Task: estimate the r2SCAN+U result for the rubidium cerium bromide RbCeBr3 in Pnma.
Answer: site moments (Ce) 1.39 μB

Task: estimate the r2SCAN+U result for the chromium titanium iridium oxide CrTiIrO6 in P4_2nm.
Answer: site moments (Cr) 2.24 μB and site moments (Ir) -0.69 μB

Task: estimate the r2SCAN+rVV10 result for the potassium protactinium titanium telluride K3PaTi2Te6 in C2/m.
Answer: site moments (Pa) 0.89 μB and site moments (Ti) 1.32 μB

Q: What does r2SCAN+rVV10 give for Y4Sb2Te in I-42d?
A: The site moments (Y) is 0.17 μB.

Task: estimate the r2SCAN meta-GGA result for the V-Fe-Co compound V6FeCo in P4/mmm.
Answer: site moments (Fe) 1.82 μB and site moments (Co) -0.60 μB

Task: estimate the r2SCAN+U result for the lanthanum copper iron oxide La2CuFeO6 in P2_1/c.
Answer: site moments (Cu) -0.90 μB and site moments (Fe) 3.76 μB

Task: estimate the r2SCAN meta-GGA result for the Rh-Pd-Pt compound RhPd2Pt in P4/mmm.
Answer: site moments (Rh) 1.09 μB, site moments (Pd) 0.48 μB and site moments (Pt) 0.49 μB

Task: estimate the r2SCAN meta-GGA result for the Y-Fe-Cu compound Y5Fe2Cu in I4/mcm.
Answer: site moments (Fe) 2.44 μB and site moments (Cu) -0.06 μB

Q: What does r2SCAN+rVV10 give for the cerium copper chloride CeCu3Cl8 in C2/m?
A: The site moments (Ce) is -0.68 μB.

Task: estimate the r2SCAN meta-GGA result for the Fe-Pd-Pt compound Fe5PdPt6 in Cmmm.
Answer: site moments (Pd) 0.32 μB

Q: What does r2SCAN+U give for the thallium copper zirconium fluoride TlCu2ZrF8 in C2/m?
A: The site moments (Cu) is 0.41 μB.

Task: estimate the r2SCAN+U result for the lutetium uranium fluoride LuUF6 in Fm-3m.
Answer: site moments (U) 2.50 μB